Calculated properties

Calculations on $\mathrm{Mg_{La}}$ in triclinic La$_{3}$Ba$_{4}$F$_{17}$ (P1, No. 1) (Wyckoff position 1a at (0.34, 0.21, 0.91), chemical potentials most favourable to the defect) with r²SCAN with HSE06 band edges yield a formation energy with Fermi level at valence band top (charge +1) of 1.77 eV, a formation energy with Fermi level at valence band top (charge 0) of 2.14 eV and a formation energy with Fermi level at valence band top (charge -1) of 3.14 eV.

Calculations on orthorhombic Ga$_{4}$Ru$_{3}$Ni (Pmmm, No. 47) with r2SCAN meta-GGA yield a formation energy of -0.39 eV per atom.

Calculations on rhombohedral SnZnMg$_{4}$ (R$\bar{3}$m, No. 166) with r2SCAN meta-GGA yield a wavelength (dip in reflectance) of 660 nm and a reflectance (dip in reflectance) of 25 %.

Calculations on $\mathrm{Au_{Hf}}$ in monoclinic hafnium oxide with DD-RSH-CAM yield a zero phonon line (hole capture at charge -2) of 3.66 eV, a relaxation energy (hole capture at charge -2) of 1.38 eV, a mean phonon energy (hole capture at charge -2) of 64 meV, a lower bound on the Huang Rhys factor (hole capture at charge -2) of 21.6, a classical barrier to nonradiative capture (hole capture at charge -2) of 0.94 eV and an emission peak if radiative (hole capture at charge -2) of 2.28 eV.

Calculations on L21 SnCuNi$_{2}$ (temperature: 300) with PET-MAD, anharmonic (SCPH), static frequency at 300 K, on a structure that the potential relaxed and DFT didn't yield a static frequency of the lowest optical mode at Γ at 300 K by SCPH in a learned potential of 154 cm⁻¹.

With MS-PBEl, we obtain for monoclinic PtCu$_{3}$RuTa (Cm, No. 8) (Cm ordering, 42% unlike pairs) (remark: doubtful: it includes the strain energy of another functional's geometry) an energy relative to the R3m order of 3.429 meV/atom.

Calculations on tetragonal SnCoF$_{6}$ (I4/m, No. 87) ((001)-layered antiferromagnetic order) with vdW-DF-cx yield a magnetic moment of 0.00 μB per atom.

With r²SCAN+rVV10 shifted to the HSE06 gap, we obtain for monoclinic C$_{8}$H$_{10}$CdCl$_{2}$N$_{4}$ (Pc, No. 7) an onset of direct absorption at 1 per μm of 4.93 eV, a calculated onset above band gap of 0.00 eV, an onset of direct absorption at 10 per μm of 4.98 eV, a direct absorption at 589 nm of 0.00 per μm and an efficiency of an ideal solar cell 0.5 μm thick by direct absorption of 0.0 %.

Calculations on hexagonal LaPtBi (lanthanum platinum bismuthide) (P6$_{3}$mc, No. 186) with r²SCAN+rVV10 yield a nearest neighbours (Pt–Bi) of 2.78 Å and a nearest neighbours (La–Pt) of 3.14 Å.

With r2SCAN meta-GGA, we obtain for FeTi2Si2 (C2/m) a lattice constant a of 9.324 Å, a lattice constant b of 3.770 Å, a lattice constant c of 8.922 Å, a density of 4.979 g/cm³, a mean distance to the nearest neighbour of 2.362 Å and a β of the conventional cell of 117.9 °.

With r2SCAN meta-GGA, we obtain for tetragonal Co$_{5}$FeSc$_{2}$B$_{2}$ (P4/mbm, No. 127) a mean Bader basin volume (Sc) of 9.4 Å³, a mean Bader basin volume (Fe) of 12.1 Å³, a mean Bader basin volume (Co) of 12.5 Å³ and a mean Bader basin volume (B) of 8.5 Å³.

Calculations on tetragonal Pd$_{2}$RuV (P4/mmm, No. 123) with r²SCAN+SOC yield a density of states within about 0.2 eV of the Fermi level of 0.815 states/eV per atom.